First-principles data

Crystal  Space group  Method  Result
AgTaN2  I-42d  HSE12s  cell volume V 238.9 Å³; number of atoms in the cell 16
Heusler Pd2MnSb  Fm-3m  DFT-r2SCAN  cell volume V 267.0 Å³; number of atoms in the cell 16
monoclinic Zr3MnIn6  #6  DFT-HSE06  cell volume V (Z = 1) 217.8 Å³
cubic HfFe2  #227  MACE-MPA-0 (machine-learned potential)  cell volume V 343.9 Å³; number of atoms in the cell 24